DFT results

triclinic Mg₇FeSi₄O₁₆ in No. 2 by r2SCAN+U -> site moments (Fe) 3.48 μB
tetragonal K₄ReO₅ in No. 79 by r²SCAN -> site moments (Re) 0.35 μB
cubic Nb₆PdGa in No. 200 by r²SCAN -> site moments (Nb) 0.15 μB, site moments (Pd) 0.15 μB